Computed values

r²SCAN+D4 run on SiI2Br [C2/m] finished: energy of formation = -0.5 eV per atom
r²SCAN run on Na3AlF6 [R3] finished: energy of formation = -3.4 eV per atom [experimental value: Na3AlF6 (cryolite, P21/c): formation enthalpy -3318 kJ/mol (298 K)]